DFT results

At the GGA-PBEsol level, hexagonal BaCdOPo in P63mc, hexagonal shows a Debye temperature from elastic constants of 172.5 K.
According to r²SCAN, RuNi3 in Pm-3m (on the lattice of RuPd3) has a Debye temperature from elastic constants of 317.5 K.
At the SevenNet-0 (machine-learned potential) level, monoclinic O7Ti2Tl2 in C2/m, monoclinic shows a Debye temperature from elastic constants of 271.1 K.
According to GGA-PBEsol, orthorhombic In4LaPd in Cmcm, orthorhombic has a Debye temperature from elastic constants of 231.2 K.
According to r²SCAN, rhombohedral Cl6In2LaTl in R3, rhombohedral (remark: doubtful: it relaxed to a cell whose proportions differ from the given one's by over 8%) has a Debye temperature from elastic constants of 81.12 K.
At the GGA-PBEsol level, LaAlO3 in P21/m shows a Debye temperature from elastic constants of 472.4 K.